Calculated properties

According to r²SCAN, YRu2SiP (I4mm) has an energy above the convex hull of 0.0 meV per atom, a cohesive energy per atom of 6.06 eV/atom, a DOS at EF of 0.31 per eV per atom, an unenhanced Sommerfeld coefficient γ of 3.65 mJ/(mol K²) and a density ρ of 7.27 g/cc.
At the PBEsol+DMFT level, CoNi4Ir7 (Cmmm) shows a Sommerfeld constant of 48.79 mJ/(mol K²).
At the r²SCAN level, LaNi2B2C (I4/mmm) shows an energy above the convex hull of 3 meV per atom, a cohesive energy per atom of 6.01 eV/atom, a DOS at EF of 0.36 per eV per atom, an unenhanced Sommerfeld coefficient γ of 5.04 mJ/(mol K²) and a density ρ of 6.90 g/cc.
At the PBEsol+DMFT level, RhNi3Cu4 (I4/mmm) (P = 15 GPa) shows a Sommerfeld constant of 60.824 mJ/(mol K²).